First-principles data

DFT (PBEsol) gives ZrRuB (Pmma) a cell volume V (Z = 6) of 233.6 Å³ and a volume per atom of 12.98 Å³.

DFT (PBEsol) predicts that hexagonal Ti2CSb (P6_3/mmc) has a unit cell volume of 116.3 Å³ and a number of formula units Z of 2.

vdW-DF3-opt1 predicts that stishovite (SiO2) (P42/mnm) has a volume of the conventional unit cell (Z = 2) of 47.39 Å³.

r2SCAN meta-GGA predicts that tetragonal In2GeTe (I-42d) has a unit cell volume (Z = 4) of 523.7 Å³.

r2SCAN meta-GGA gives monoclinic BaSiB2O6 (P2_1/c) a unit cell volume (40 atoms) of 458.0 Å³.

DFT-LDA gives orthorhombic AgCu3Ni2Sn2 (Amm2) a volume of the unit cell (16 atoms) of 219.1 Å³.

HSEsol predicts that hexagonal NaBaAs (P6_3/mmc) has a conventional cell volume of 175.9 Å³, a number of atoms in the cell of 6 and a volume per atom of 29.31 Å³.

r2SCAN meta-GGA predicts that rhombohedral CaPbO3 (R3c) has a unit cell volume (hexagonal axes, 30 atoms) of 424.8 Å³ and a volume per atom of 14.16 Å³.